Simulation summary

Ag₂TeO₃ (silver(I) tellurite) (P2₁/c, #14) was studied in HSE06 with spin-orbit coupling where it matters, averaged at 300 K, over all directions, where its average hole effective mass (HSE06) equals 3.09 mₑ.
Within HSE06 with spin-orbit coupling where it matters, averaged at 300 K, over all directions, Mg₂Ge₂As₃P (C2, #5) is found to have an average hole effective mass (HSE06) of 0.37 mₑ.